Rb2ThSi3O9 [P63/m]
functional: DFT-r2SCAN
frequency of the highest phonon mode: 1121 cm-1
⟨ω_ph⟩: 417 cm-1
Debye temperature from the first moment of the phonon density of states: 801 K
max. phononic bandgap width: 155 cm-1
vibrational zero-point energy: 77.6 meV per atom
specific heat c_v at 298 K: 0.418 kJ/(kg K)

Ag3SiF7 [Cm, #8]
functional: DFT-r2SCAN
mean atomic volume: 12.9 Å^3/atom

Cs2NaRhCl4 [P4/mmm, #123]
functional: HSEsol
enthalpy of formation: -1.53 eV atom⁻¹

BaYAgTe2S [Cmcm, #63]
functional: r²SCAN+rVV10
u_rms(S) along a at 298 K: 0.094 Å
square root of the b-axis mean-square displacement of S at 298 K: 0.108 Å
rms displacement of S along c at 298 K: 0.096 Å

Sr3Ta6Si4O26 [P-62m, #189]
functional: DFT-r2SCAN
in-plane (ab) hole effective mass: 42 m_0
m_h* (∥ c): 5.3 m_0

InGa3As2P2 [Amm2]
functional: SG4
highest zone-center phonon frequency of the computed cell: 338.9 cm-1

LiSrN [P42/mmc], electrons
functional: HSE06+SOC
peak relaxation-time-normalized power factor at room temperature: 2.2 ×10¹⁰ W/(m K² s)
peak relaxation-time-normalized power factor at 600 K: 6.0 ×10¹⁰ W/(m K² s)
peak relaxation-time-normalized power factor at 900 K: 11 ×10¹⁰ W/(m K² s)

La2O2(O2) [C2/m, #12], T/K = 600
functional: DFT-r2SCAN
50% thermal conductivity accumulation frequency: 72 cm-1
90% thermal conductivity accumulation frequency: 158 cm-1